Calculated properties

Formula & Space group & Theory & Phonon energy at which the cumulative resistivity at 77 K reaches 50% of its total [meV] \\
\hline
orthorhombic PrAuAl & Pnma & r2SCAN meta-GGA & 8.8 \\
tetragonal Ta$_2$CrB$_2$ & P4/mbm & PBEsol + SOC & 19 \\
MgPt5P & P4/mmm & PBEsol + SOC & 12 \\
hexagonal HfZr$_2$B$_6$ & P6/mmm & PBEsol + SOC & 25 \\